At the HISS+SOC level, Cu2ZnGeS3Te in Cm, monoclinic shows a lowest zone-centre optic mode frequency (negative when imaginary) of 76.09 cm^-1.
At the rev-vdW-DF2 level, Sn3SSe3Te2 in P3m1 shows a lowest zone-centre optic mode frequency (negative when imaginary) of 18.47 cm^-1.
According to DFT-PBEsol, Sr2Zn2Sb2O in P63/mmc, hexagonal has a lowest zone-centre optic mode frequency (negative when imaginary) of 39.79 cm^-1.
According to DFT-PBEsol, HfRuTiSi2 in I-4m2 has a lowest zone-centre optic mode frequency (negative when imaginary) of 110.5 cm^-1.
According to BLYP, NaTl2AlF6 in Fm-3m, cubic has a lowest zone-centre optic mode frequency (negative when imaginary) of 55.06 cm^-1.
According to MACE-MPA-0 (machine-learned potential), Rh3PtCu4 in P2/m, monoclinic has a lowest zone-centre optic mode frequency (negative when imaginary) of 80.29 cm^-1.
According to DFT-PBEsol, RhPt2Zn in Cmmm, orthorhombic (-4.5% biaxial strain parallel to (001), zero out-of-plane strain) has a lowest zone-centre optic mode frequency (negative when imaginary) of 79.14 cm^-1.
According to DFT-r2SCAN, Ti2Co3Al in R-3m, rhombohedral (in the Sc2Co3Al lattice) has a lowest zone-centre optic mode frequency (negative when imaginary) of 27.19 cm^-1.
According to DFT-HSE06, LiLaSe2 in R-3m, rhombohedral has a lowest zone-centre optic mode frequency (negative when imaginary) of 102.3 cm^-1.
At the HISS level, Pd5AgTe in P4/mmm, tetragonal shows a lowest zone-centre optic mode frequency (negative when imaginary) of 88.63 cm^-1.
At the DFT-PBEsol level, strontium orthostannate in Cmce, orthorhombic shows a lowest zone-centre optic mode frequency (negative when imaginary) of -29.27 cm^-1.
At the DFT-PBEsol level, Mn4Fe2GeSi in P-4m2, tetragonal (remark: doubtful) shows a lowest zone-centre optic mode frequency (negative when imaginary) of 155.8 cm^-1.
According to DFT-PBEsol, SnZrF6 in R-3, rhombohedral has a lowest zone-centre optic mode frequency (negative when imaginary) of 16.70 cm^-1, an average electronic part of the relative permittivity of 2.419, a mean long-wavelength refractive index of 1.555 and an optical birefringence (extraordinary minus ordinary) of 0.000.
At the DFT-HSE06 level, CsRb2Ir3Te6 in Cm, monoclinic shows a lowest zone-centre optic mode frequency (negative when imaginary) of 53.57 cm^-1.
At the DFT-PBEsol level, full-Heusler ScCo2Sn ((001)-plane biaxial strain: +3%) shows a lowest zone-centre optic mode frequency (negative when imaginary) of 165.6 cm^-1.
At the PET-OMat-S (machine-learned potential) level, V3Mo2 in R-3m, rhombohedral shows a lowest zone-centre optic mode frequency (negative when imaginary) of 195.3 cm^-1.